DFT results

Tl4NpSe4 (space group C2/m) / r²SCAN+rVV10 / nearest neighbours (Np–Se) 2.79 Å / nearest neighbours (Tl–Se) 2.99 Å
CsTl2In3I6 (space group C2/m, No. 12) / r²SCAN+rVV10 / nearest neighbours (In–I) 3.16 Å / nearest neighbours (Tl–I) 3.29 Å / nearest neighbours (Cs–I) 3.71 Å
ZnSnAsP (space group Cc, No. 9) / DFT (r2SCAN) / nearest neighbours (Zn–P) 2.37 Å / nearest neighbours (Zn–As) 2.47 Å / nearest neighbours (Sn–P) 2.53 Å
LiAu5 (space group Cmmm, No. 65) / DFT (r2SCAN) / nearest neighbours (Li–Au) 2.81 Å / nearest neighbours (Au–Au) 2.84 Å
CdPuF6 (space group R-3m, No. 166) / r²SCAN+U / nearest neighbours (Pu–F) 2.16 Å / nearest neighbours (Cd–F) 2.22 Å
Ho2O2(CN2) (space group P-3m1) / DFT (r2SCAN) / nearest neighbours (C–N) 1.23 Å / nearest neighbours (Ho–O) 2.21 Å
Rb3La3PuSe8 (space group R-3m, No. 166) / r²SCAN+rVV10 / nearest neighbours (Pu–Se) 2.85 Å / nearest neighbours (La–Se) 3.01 Å / nearest neighbours (Rb–Se) 3.45 Å
Pt2Cu5Ga (space group Pbam, No. 55) / DFT (r2SCAN) / nearest neighbours (Pt–Ga) 2.55 Å / nearest neighbours (Cu–Cu) 2.58 Å
CaAg2ZnF8 (space group P-1, No. 2) / DFT (r2SCAN) / nearest neighbours (Zn–F) 1.98 Å / nearest neighbours (Ag–F) 2.08 Å / nearest neighbours (Ca–F) 2.21 Å
Y3Au4Ga7 (space group C2/m, No. 12) / DFT (r2SCAN) / nearest neighbours (Au–Ga) 2.53 Å / nearest neighbours (Y–Ga) 3.06 Å / nearest neighbours (Y–Au) 3.16 Å
cryolite-type Na3AlH6 / DFT (r2SCAN) / nearest neighbours (Al–H) 1.75 Å / nearest neighbours (Na–H) 2.21 Å
K2CoO3 (space group Cmcm, No. 63) / r²SCAN+U / nearest neighbours (Co–O) 1.78 Å / nearest neighbours (K–O) 2.69 Å
Cs3Ca2InCl9 (space group P-3m1) / r²SCAN+rVV10 / nearest neighbours (Ca–Cl) 2.68 Å / nearest neighbours (In–Cl) 2.71 Å / nearest neighbours (Cs–Cl) 3.79 Å
K3HgF6 (space group P2_1/c, No. 14) / DFT (r2SCAN) / nearest neighbours (Hg–F) 2.09 Å / nearest neighbours (K–F) 2.55 Å
(NH4)2Ge7O15 (space group C2/c) / DFT (r2SCAN) / nearest neighbours (N–H) 1.03 Å / nearest neighbours (Ge–O) 1.72 Å
Au2O(TeO3)2 (space group Pba2, No. 32) / r²SCAN+rVV10 / nearest neighbours (Te–O) 1.89 Å / nearest neighbours (Au–O) 1.97 Å